Simulation summary

compound & space group & functional & result \\
\hline
BiCaRb & P4/nmm, No. 129 & r2SCAN+rVV10 & average Bader charge of Rb 0.73 e; average Bader charge of Ca 1.35 e; average Bader charge of Bi -2.07 e \\
CrPdV & P4/nmm, No. 129 & r2SCAN meta-GGA & average Bader charge of V 0.80 e; average Bader charge of Cr -0.12 e; average Bader charge of Pd -0.68 e \\
KCaF$_3$ (potassium calcium fluoride) & Pnma, No. 62 & r2SCAN meta-GGA & average Bader charge of K 0.89 e; average Bader charge of Ca 1.66 e; average Bader charge of F -0.85 e \\
Br$_3$I$_2$Ta & Pmmn, No. 59 & r2SCAN+rVV10 & average Bader charge of Ta 2.09 e; average Bader charge of I -0.33 e; average Bader charge of Br -0.48 e \\
Br$_6$MgPmRb & P-31c, No. 163 & r2SCAN+rVV10 & average Bader charge of Rb 0.86 e; average Bader charge of Pm 2.05 e; average Bader charge of Mg 1.72 e; average Bader charge of Br -0.77 e \\
F$_5$Ni$_3$O & P1, No. 1 & r2SCAN+U & average Bader charge of Ni 1.52 e; average Bader charge of O -0.78 e; average Bader charge of F -0.75 e \\
Ba3Pt4Al4 & Cmcm & r2SCAN meta-GGA & average Bader charge of Ba 1.26 e; average Bader charge of Pt -2.70 e; average Bader charge of Al 1.76 e \\
Pd$_3$Rh$_3$Zr$_2$ & Pmmm, No. 47 & r2SCAN meta-GGA & average Bader charge of Zr 1.77 e; average Bader charge of Rh -0.61 e; average Bader charge of Pd -0.57 e \\